Simulation summary

| crystal | space group | case | method | remark | result |
|---|---|---|---|---|---|
| α-alumina | #167 | arsenic substitutional on aluminum | r2SCAN with HSE06 band edges | - | zero-phonon line for electron capture in charge state +2 4.27 eV; relaxation energy for electron capture in charge state +2 2.06 eV; mean phonon energy Eph for capture of an electron by the +2 charge state 91 meV; Huang–Rhys factor S (lower bound, electron capture, q = +2) 22.5; classical barrier height Eb for radiationless electron capture at defect charge +2 0.59 eV; free-to-bound emission peak (radiative electron capture, initial q = +2) 2.21 eV |
| CdMn2TiO6 | #146 | - | r2SCAN+U | - | spontaneous magnetization 0.85 T |
| zinc titanium nitride | #122 | - | GW (G0W0 from r2SCAN) | - | calculated bandgap 2.90 eV |
| NiZrF6 | R-3 | at 300 K | r2SCAN+U | - | κL along a 3.4 W/(m K); b-direction phonon thermal conductivity kph 3.4 W/(m K); κL along c 5.0 W/(m K) |
| CdO | Fm-3m | -0.8% biaxial strain in the (001) plane | r2SCAN | - | lowest ω_opt(Γ) (< 0 if imaginary) 239.2 cm⁻¹ |
| Ca3AlO | Pm-3m | -0.5% uniaxial strain along [110] | HSE06 | doubtful: the k-mesh, or the interpolation on it, may be too coarse; without LO-TO splitting | ω_max(Γ) 285 cm⁻¹ |
| Ru (0001) with a FeAl6 (111) overlayer | - | - | r2SCAN+rVV10 | - | work of interfacial separation 4.33 J m-2; shortest distance across the interface 2.38 Å; contact potential difference Φ(FeAl6) − Φ(Ru) -0.819 eV |
| Sc2Ag3 | #139 | - | optB88-vdW | - | density of states N(E) averaged over approximately EF ± 0.4 eV 0.742 states/eV per atom |